Simulation summary

ordered MgTe0.5S0.5 (Cm) was studied in r2SCAN, where its conventional cell volume equals 442.1 Å³ and its number of atoms in the cell equals 16.

YLa3O (Pm-3m) was studied in SevenNet-l3i5 (machine-learned potential), where its cell volume (Z = 1) equals 140.8 Å³.

Within HSE06, Be15Ge16BiP32 (P-4) is found to have a unit cell volume (64 atoms) of 1141 Å³.

Within r2SCAN, Cu7Al16 (Fm-3m) is found to have a unit cell volume (Z = 4) of 1489 Å³.